First-principles data

Within SG4, Ba2CN2BrCl (Cm) is found to have a unit cell volume of 351.2 Å³ and a number of atoms in the cell of 14.